Computed values

According to PET-MAD-S 1.6 (machine-learned potential), rock-salt GaN [Fm-3m] has a unit cell volume of 75.11 Å³ and a number of atoms in the cell of 8.